Calculated properties

## Ga7BN8 (space group Cm), Be on B's site, in the growth that favours it most
r2SCAN with HSE06 band edges results
E_f(q = 0, EF = E_VBM): 0.48 eV
E_f(q = -1, EF = E_VBM): 0.63 eV

## BaSi2O5 (space group Pnma), Cl on O's site, site 8d at 0.09 0.04 0.76, in the growth that favours it most
r2SCAN with HSE06 band edges results
E_f(q = +1, EF = E_VBM): -2.12 eV
E_f(q = 0, EF = E_VBM): 3.30 eV
E_f(q = -1, EF = E_VBM): 7.61 eV

## monoclinic strontium aluminum niobium oxide Sr4AlNbO8 (space group #14), V_Sr center, site 4e at 0.36 0.72 0.79, in the growth that favours it most
r2SCAN with HSE06 band edges results
remark: further charges may be stable
E_f(q = +2, EF = E_VBM): 2.17 eV
E_f(q = 0, EF = E_VBM): 3.71 eV
E_f(q = -1, EF = E_VBM): 4.45 eV
E_f(q = -2, EF = E_VBM): 5.75 eV

## cubic barium platinum zirconium oxide Ba2PtZrO6 (space group #225), Zr_Pt center, in the growth that favours it most
r2SCAN with HSE06 band edges results
E_f(q = 0, EF = E_VBM): -0.09 eV

## monoclinic C15H12Br2N2O3 (space group #9), V_Br center, site 4a at 0.09 0.27 0.56, in equilibrium with the phases into which the crystal would decompose
r2SCAN+rVV10 with HSE06 band edges results
E_f(q = +1, EF = E_VBM): 2.32 eV
E_f(q = 0, EF = E_VBM): 1.68 eV
E_f(q = -1, EF = E_VBM): 4.39 eV

## Mg3BN3 (space group P4/mmm), B vacancy, in the growth that favours it most
r2SCAN with HSE06 band edges results
remark: further charges may be stable
E_f(q = +1, EF = E_VBM): 3.50 eV
E_f(q = -1, EF = E_VBM): 3.77 eV
E_f(q = -2, EF = E_VBM): 4.76 eV
E_f(q = -3, EF = E_VBM): 6.26 eV

## triclinic cadmium pyroborate (Cd2B2O5) (space group #2), V_O center, site 2i at 0.27 0.7 0.06, in the growth that favours it most
r2SCAN with HSE06 band edges results
remark: further charges may be stable
E_f(q = +2, EF = E_VBM): -2.52 eV
E_f(q = +1, EF = E_VBM): 0.30 eV
E_f(q = 0, EF = E_VBM): 2.65 eV

## hexagonal lithium barium arsenide LiBaAs (space group #187), V_As center, in the growth that favours it most
r2SCAN+rVV10 with HSE06 band edges results
remark: further charges may be stable
E_f(q = +3, EF = E_VBM): -0.92 eV
E_f(q = +2, EF = E_VBM): -0.95 eV
E_f(q = +1, EF = E_VBM): -0.24 eV
E_f(q = 0, EF = E_VBM): 0.97 eV

## orthorhombic strontium yttrium oxide (SrY2O4) (space group #63), N_O center, site 4a at 0 0 0, in the growth that favours it most
r2SCAN with HSE06 band edges results
E_f(q = 0, EF = E_VBM): 1.74 eV
E_f(q = -1, EF = E_VBM): 3.84 eV

## triclinic RbZn2HP2O8 (space group #2), Zn_i center, in the growth that favours it most
r2SCAN with HSE06 band edges results
remark: further charges may be stable
E_f(q = +2, EF = E_VBM): -2.34 eV
E_f(q = +1, EF = E_VBM): 0.69 eV
E_f(q = 0, EF = E_VBM): 3.60 eV

## monoclinic Li6HoB3O9 (space group #14), Ho_Li center, site 4e at 0.43 0.0 0.32, in the growth that favours it most
r2SCAN with HSE06 band edges results
remark: further charges may be stable
E_f(q = +2, EF = E_VBM): -5.47 eV
E_f(q = 0, EF = E_VBM): 4.69 eV
E_f(q = -1, EF = E_VBM): 10.64 eV
E_f(q = -2, EF = E_VBM): 16.50 eV

## orthorhombic K2AlF5·H2O (space group #63), Si_Al center, in the growth that favours it most
r2SCAN with HSE06 band edges results
E_f(q = -1, EF = E_VBM): 11.12 eV

## weberite-type TaY3O7 (space group #20), H_i center, in the growth that favours it most
r2SCAN with HSE06 band edges results
E_f(q = +1, EF = E_VBM): -1.81 eV
E_f(q = -1, EF = E_VBM): 4.59 eV

## tetragonal gallium aluminum antimonide Ga2AlSb3 (space group #119), O_Sb center, site 4f at 0 0.5 0.58, in the growth that favours it most
r2SCAN+rVV10 with HSE06 band edges results
E_f(q = +1, EF = E_VBM): 2.99 eV
E_f(q = 0, EF = E_VBM): 3.43 eV
E_f(q = -1, EF = E_VBM): 3.93 eV
E_f(q = -2, EF = E_VBM): 4.81 eV
E_f(q = -3, EF = E_VBM): 5.88 eV

## kyawthuite (BiSbO4) (space group C2/c), interstitial O, in the growth that favours it most
r2SCAN with HSE06 band edges results
E_f(q = +1, EF = E_VBM): 1.81 eV
E_f(q = 0, EF = E_VBM): 3.52 eV
E_f(q = -1, EF = E_VBM): 6.57 eV

## orthorhombic silver copper sulfide (AgCuS) (space group #63), V_Cu center, in the growth that favours it most
r2SCAN with HSE06 band edges results
E_f(q = 0, EF = E_VBM): 0.41 eV
E_f(q = -1, EF = E_VBM): 0.46 eV

## Al7BN8 (space group Cm), interstitial Si, in the growth that favours it most
r2SCAN with HSE06 band edges results
E_f(q = 0, EF = E_VBM): 5.55 eV

## monoclinic gallium aluminum nitride GaAl3N4 (space group #8), C_N center, site 2a at 0.44 0 0.76, in the growth that favours it most
r2SCAN with HSE06 band edges results
E_f(q = +3, EF = E_VBM): 2.34 eV
E_f(q = 0, EF = E_VBM): 3.26 eV
E_f(q = -1, EF = E_VBM): 4.93 eV

## cubic strontium titanium oxide Sr6TiO8 (space group #225), Ho_Sr center, in the growth that favours it most
r2SCAN with HSE06 band edges results
remark: further charges may be stable
E_f(q = +1, EF = E_VBM): -3.56 eV

## wurtzite-stannite copper cadmium germanium selenide, Al_Ge center, in the growth that favours it most
r2SCAN with HSE06 band edges results
E_f(q = 0, EF = E_VBM): 0.85 eV
E_f(q = -1, EF = E_VBM): 0.90 eV

## rhombohedral ScSb3Te6 (space group #166), V_Te center, site 6c at 0 0 0.21, in the growth that favours it most
r2SCAN+rVV10 with HSE06 band edges results
remark: further charges may be stable
E_f(q = +2, EF = E_VBM): 0.19 eV
E_f(q = 0, EF = E_VBM): 1.33 eV

## tetragonal magnesium mercury cadmium telluride MgHg2CdTe4 (space group #121), Co_Mg center, in the growth that favours it most
r2SCAN+rVV10 with HSE06 band edges results
E_f(q = +3, EF = E_VBM): 1.16 eV
E_f(q = +2, EF = E_VBM): 1.04 eV
E_f(q = 0, EF = E_VBM): 0.33 eV
E_f(q = -1, EF = E_VBM): 1.51 eV

## InGaAlSb3 (space group Imm2), Ga vacancy, in the growth that favours it most
r2SCAN+rVV10 with HSE06 band edges results
E_f(q = +1, EF = E_VBM): 1.43 eV
E_f(q = 0, EF = E_VBM): 1.92 eV
E_f(q = -2, EF = E_VBM): 2.73 eV
E_f(q = -3, EF = E_VBM): 3.29 eV

## trigonal silver magnesium gallium fluoride AgMgGaF6 (space group #163), Ga_Mg center, in the growth that favours it most
r2SCAN with HSE06 band edges results
E_f(q = -1, EF = E_VBM): 6.56 eV